Simulation summary

r²SCAN predicts that La3FeO (space group Pm-3m) has a cell volume V of 126.4 Å³ and a number of formula units Z of 1.
GFN1-xTB (tight binding) predicts that B2 AgCl has a volume of the conventional unit cell of 37.98 Å³ and a number of formula units Z of 1.
r²SCAN gives LiScSTe (space group Cc) a volume of the unit cell (16 atoms) of 446.0 Å³.
GGA-PBEsol predicts that Sc2HfInC (space group P4/mmm) has a cell volume V of 90.01 Å³ and a number of atoms in the cell of 5.
r²SCAN gives Ti2NbAl2 (space group C2/m) a volume of the unit cell of 992.4 Å³ and a number of formula units Z of 12.
HSE predicts that Tl2(CN2)3 (space group R-3c) has a volume of the conventional unit cell (hexagonal axes) of 1024 Å³ and a number of atoms in the cell of 66.
GGA-PBEsol predicts that MoW (space group Cmmm) has a unit cell volume of 62.48 Å³ and a number of formula units Z of 2.
r²SCAN gives MgCd2Ir2Ag (space group I4mm) a volume of the conventional unit cell (Z = 4) of 400.6 Å³.
rev-vdW-DF2 gives rhombohedral Sb2Se3 (space group R-3m) a unit cell volume (hexagonal axes) of 407.6 Å³ and a number of formula units Z of 3.
GGA-PBEsol gives MgCd4O5 (space group R-3m) a unit-cell volume (hexagonal axes) of 370.2 Å³ and a number of formula units Z of 3.
r2SCAN+rVV10 predicts that Ga2Te (space group P-1) has a cell volume V of 1888 Å³, a number of formula units Z of 24 and a volume per atom of 26.22 Å³.
r2SCAN+rVV10 predicts that C13H13AgN2O2S (space group P-1) has a cell volume of 636.8 Å³, a number of formula units Z of 2 and a volume per atom of 9.950 Å³.